Computed values

Within r²SCAN+D3(BJ), Sr2SCl2 (P-3m1) is found to have a CBM effective mass of 0.57 m₀.
Pb2VO2F5 (P-1) was studied in r²SCAN, where its CBM effective mass equals 6.20 m₀.
TlCuFeSe2 (I-4m2) was studied in r²SCAN, where its CBM effective mass equals 1.70 m₀.
Th2S2SeH2 (R-3m) was studied in TASK, where its CBM effective mass equals 0.92 m₀.